PBEsol run on rocksaline MoMgN2, -2% biaxial strain in the (0001) plane finished: frequency of the lowest Γ-point optical mode (negative values denote imaginary frequencies) = 127.4 cm-1, lattice thermal conductivity at 300 K, averaged over x, y and z = 68.93 W m-1 K-1, in-plane (⊥ c) lattice thermal conductivity at 300 K = 85.88 W m-1 K-1, c-axis component of the lattice thermal conductivity tensor at 300 K = 35.04 W m-1 K-1, orientation-averaged phonon thermal conductivity at 300 K for isotopically pure material = 87.62 W m-1 K-1